Task: estimate the OFR2 result for KAgPtF₆ [P312] (+2% biaxial strain in the (0001) plane).
Answer: atomic volume 17.1 Å3/atom

Q: What does r2SCAN give for WFePt2 [Pmmn]?
A: The atomic volume is 14.4 Å3/atom.

Task: estimate the r2SCAN result for RuCu₂Zn₅ [I4/mmm].
Answer: atomic volume 12.9 Å3/atom

Task: estimate the HSE06 result for ZnMgAsO4F [C2/c].
Answer: atomic volume 11.4 Å3/atom

Task: estimate the MACE-MPA-0+D3(BJ) (machine-learned potential) result for Ge₃Ga₃Sb₃SeS₂ [P31m] (+1% uniaxial strain along [11-20]).
Answer: atomic volume 26.5 Å3/atom

Q: What does PBEsol give for CdGeAs₂ [Ama2]?
A: The atomic volume is 25.4 Å3/atom.

Task: estimate the r2SCAN result for Ba₃CaP₂N₆ [P3̄m1].
Answer: atomic volume 18.5 Å3/atom

Q: What does r2SCAN give for YTi₂Sn [Cmcm]?
A: The atomic volume is 22.5 Å3/atom.